DFT results

Formula & Symmetry & System & Method & Remark & Result & experiment \\
\hline
Dy$_{2}$Co(SO$_{4}$)$_{2}$(TeO$_{3}$)$_{2}$ & P-1 & - & r²SCAN+U & - & elastic tensor component C$_{44}$ 40.5 GPa; elastic tensor component C$_{55}$ 40.8 GPa; elastic tensor component C$_{66}$ 25.7 GPa; elastic tensor component C$_{14}$ 6.6 GPa; elastic tensor component C$_{15}$ -13.3 GPa; elastic tensor component C$_{16}$ 18.5 GPa & - \\
Ti2Te3 & C2/m & - & r²SCAN & - & elastic tensor component C$_{46}$ -9.5 GPa & - \\
ScPtPdIn & F-43m & under biaxial strain of -2.4% in the (111) plane & GGA-PBEsol & without LO-TO splitting & highest-frequency Γ mode without LO–TO splitting 238 1/cm & - \\
Ni$_{2}$In$_{3}$/AlGaN$_{2}$(000-1) metal-semiconductor junction & - & - & r²SCAN with HSE06 band edges & this method failed its lab check & Schottky barrier height for electrons 2.54 eV; Schottky barrier height for holes 1.65 eV & - \\
CuAl$_{3}$Se$_{5}$ & P1 & at 300 kelvin & r²SCAN & - & median mean free path Λ of thermal energy carriers 150 nm; median group velocity v$_{g}$ of the heat carriers 2.6 km s⁻¹; median lifetime of heat-carrying phonons 55 ps & - \\
LaPS$_{4}$ & P2$_{1}$/c & - & r²SCAN+rVV10 & - & nearest-neighbour bond length d(P–S) 2.00 Å; nearest-neighbour bond length d(La–S) 2.87 Å & - \\
LaYZr2O7 & Imma & holes & r²SCAN with spin–orbit coupling & - & thermoelectric power at 300 K and a carrier density of 1e+18 cm⁻³ 697 μV/K; thermoelectric power at 300 K and a carrier density of 1e+19 cm⁻³ 500 μV/K; thermoelectric power at 300 K and a carrier density of 1e+20 cm⁻³ 314 μV/K; thermoelectric power at 300 K and a carrier density of 1e+21 cm⁻³ 149 μV/K & - \\
HfSTe & Aem2 & sheared by +2.25% between the [001] and [010] axes & HSE06+D3(BJ) & doubtful & calculated energy band gap 0.27 eV & - \\
a-Fe$_{68}$Ta$_{16}$P$_{9}$Cu$_{7}$ & - & - & r²SCAN & a learned potential made the glass; some cells are partly ordered & ρ 9.63 g/cm3 & - \\
Sr$_{7}$Zr(BO$_{3}$)$_{6}$ & R-3 & N$_{\mathrm{O}}$ center, Wyck. 18f, x/a = 0.04, y/b = 0.16, z/c = 0.38 & r²SCAN with HSE06 band edges & - & PL FWHM (300 K, electron capture, initial charge 0) 0.77 eV & - \\
Mg$_{30}$NiCrO$_{32}$ & P4/mmm & - & r²SCAN+U & - & E$_{form}$ -2.94 eV per atom & - \\
TlI-type TlBr & - & - & r²SCAN+rVV10 & - & B/G 2.68; longitudinal acoustic velocity 2.16 km s⁻¹; sound velocity v$_{T}$ (shear mode) 1.08 km s⁻¹; average sound velocity 1.21 km s⁻¹; Θ$_{D}$ 113 K; minimum lattice thermal conductivity κ$_{min}$ 0.23 W/(m K) & TlBr (CsCl type, Pm-3m): transverse speed of sound 1.096 km/s (single crystal, 298 K, Hill average of single-crystal constants, ultrasonic pulse); TlBr (Pm-3m): longitudinal speed of sound 2.13 km/s (298 K), Debye temperature 115 K (from elastic constants) \\